First-principles data

Crystal  Symmetry  Theory  avg. Bader charge (Lu) [e]  avg. Bader charge (Ge) [e]  avg. Bader charge (C) [e]
Lu5Ge3C  P63/mcm  r²SCAN  1.59  -1.94  -2.12